CsRb3Hg4Br12 in R32 | r2SCAN+rVV10 | EFG tensor eigenvalue V$_{zz}$ for Cs: -0.04 ×10²¹ V/m² | EFG asymmetry parameter η at the Cs site: 0.00 | Cs NQCC (absolute value): 0.0034 MHz | maximum cesium nuclear quadrupole resonance (NQR) frequency: 0.0007 MHz | EFG tensor eigenvalue V$_{zz}$ for Rb: -1.06 ×10²¹ V/m² | EFG asymmetry parameter η at the Rb site: 0.68
ordered FeAs$_{1.5}$P$_{0.5}$ in Pm | r2SCAN meta-GGA | EFG tensor eigenvalue V$_{zz}$ for P: -8.40 ×10²¹ V/m² | EFG asymmetry parameter η at the P site: 0.28
Ba2Pt4In3Sn in P-4m2 | r2SCAN meta-GGA | EFG tensor eigenvalue V$_{zz}$ for Ba: 0.76 ×10²¹ V/m² | Ba NQCC (absolute value): 4.31 MHz | maximum barium nuclear quadrupole resonance (NQR) frequency: 2.17 MHz | EFG tensor eigenvalue V$_{zz}$ for Sn: -4.04 ×10²¹ V/m² | EFG asymmetry parameter η at the Sn site: 0.00
CrGe$_2$F$_6$ in C2/c | r2SCAN+U+rVV10 | EFG tensor eigenvalue V$_{zz}$ for Cr: 6.49 ×10²¹ V/m² | EFG asymmetry parameter η at the Cr site: 0.20 | Cr NQCC (absolute value): 23.5 MHz | maximum chromium nuclear quadrupole resonance (NQR) frequency: 11.8 MHz | EFG tensor eigenvalue V$_{zz}$ for Ge: -19.7 ×10²¹ V/m² | EFG asymmetry parameter η at the Ge site: 0.36
LiBS$_3$ in Pnma | r2SCAN meta-GGA | EFG tensor eigenvalue V$_{zz}$ for Li: 0.17 ×10²¹ V/m² | EFG asymmetry parameter η at the Li site: 0.11 | Li NQCC (absolute value): 0.164 MHz | maximum lithium nuclear quadrupole resonance (NQR) frequency: 0.082 MHz | EFG tensor eigenvalue V$_{zz}$ for B: -0.193 ×10²¹ V/m² | EFG asymmetry parameter η at the B site: 0.13
Li$_2$MnVP$_2$O$_{10}$H$_2$ in P$\bar{1}$ | r2SCAN+U | EFG tensor eigenvalue V$_{zz}$ for Li: 0.083 ×10²¹ V/m² | EFG asymmetry parameter η at the Li site: 0.56 | Li NQCC (absolute value): 0.081 MHz | maximum lithium nuclear quadrupole resonance (NQR) frequency: 0.042 MHz | EFG tensor eigenvalue V$_{zz}$ for Mn: -4.34 ×10²¹ V/m² | EFG asymmetry parameter η at the Mn site: 0.87
Zr4Fe2Al5 in P2/m | r2SCAN meta-GGA | EFG tensor eigenvalue V$_{zz}$ for Fe: 5.20 ×10²¹ V/m² | EFG asymmetry parameter η at the Fe site: 0.36
TiGeSb in P4/nmm | r2SCAN meta-GGA | EFG tensor eigenvalue V$_{zz}$ for Ti: -1.51 ×10²¹ V/m² | EFG asymmetry parameter η at the Ti site: 0.00 | Ti NQCC (absolute value): 9.02 MHz | maximum titanium nuclear quadrupole resonance (NQR) frequency: 1.93 MHz | EFG tensor eigenvalue V$_{zz}$ for Ge: -13.4 ×10²¹ V/m² | EFG asymmetry parameter η at the Ge site: 0.00